Simulation summary

DFT-r2SCAN predicts that hexagonal ordered Hf0.5Zr0.5Sb0.5P0.5 in P6_3mc has a Hf 5d orbital occupancy per atom of 3.2, a band center ε_5d − E_F of occupied Hf states of -3.07 eV, a Zr 4d orbital occupancy per atom of 3.2, a band center ε_4d − E_F of occupied Zr states of -2.77 eV, a Sb 5s orbital occupancy per atom of 1.5 and a band center ε_5s − E_F of occupied Sb states of -9.81 eV.
DFT-r2SCAN gives tetragonal Ag5CaMg4 in P4/mmm a volume-normalised absorption cross-section of a small spherical particle in water over 400–700 nm of 17 μm²/μm³ and a volume-normalised absorption cross-section of a small spherical particle in water over 700–1350 nm of 2.5 μm²/μm³.
DFT-r2SCAN predicts that CaF2 in Pnma has a B_0 of 88 GPa. When it is measured, the bulk modulus is 74.5 GPa (PbCl2 type).
r2SCAN+rVV10 predicts that monoclinic LaNa3Te6U2 in C2/m has an E_above_hull of 0.0 meV atom⁻¹, a cohesive energy (E_coh) of 4.21 eV per atom, a calculated density of 6.01 g/cm^3 and a formation energy E_f calculated with spin–orbit coupling (SOC) of -1.295 eV per atom.
DFT-PBEsol predicts that ScRhNiCd in F-43m has a ΔH_f of -0.4 eV per atom.
r2SCAN+rVV10 gives trigonal MnS2 in P-3m1 an exfoliation energy per unit area of 19.5 meV/Å², an exfoliation energy of 62 meV atom⁻¹, an ionization potential of the 2D sheet of 5.93 eV, an electron affinity (EA) of a single layer of 5.33 eV and an overall nucleus-to-nucleus thickness of the 2D sheet of 2.70 angstrom.
DFT-r2SCAN predicts that orthorhombic Ga3Ti2V2 in Cmmm has a volume-normalised absorption cross-section of a small spherical particle in water over 400–700 nm of 14 μm²/μm³ and a volume-normalised absorption cross-section of a small spherical particle in water over 700–1350 nm of 5.0 μm²/μm³.
DFT-HSE06 predicts that rhombohedral Br6CsU in R-3m has a theoretical bandgap energy of 2.7 eV.
r2SCAN with HSE06 band edges gives P_Ga in cubic ordered Ga0.25Al0.75P in P-43m a FWHM at 300 K of the luminescence from electron capture by a centre of charge +2 of 0.29 eV.
DFT-r2SCAN gives triclinic Ag2HgNpO6 in P-1 an asymmetry parameter η of the Ag EFG tensor of 0.29.
r2SCAN+U+rVV10 gives monoclinic O5Se2Ti in C2/c a volume of 14 Å^3/atom.
DFT-HSE06 predicts that a (100)-oriented surface of tetragonal AsGaIn2Sb2 in I-4m2 (4.4 Å film) has a theoretical bandgap energy of 1.4 eV.